DFT results

With r2SCAN, we obtain for triclinic Na8P8O24·6H2O (space group P-1) a B/G of 1.82, a longitudinal wave velocity of 5.13 km/s, a shear-wave speed cs of 2.89 km/s, a mean sound speed of 3.21 km/s, a ΘD of 418 K and a κ_min of 1.2 W/mK.
Calculations on orthorhombic Ag1 Mn1 O3 (space group Cmmm) with r²SCAN+U yield an Im ε_inter at ħω = 3 eV of 8.8 and an Im ε_inter at ħω = 5 eV of 5.4.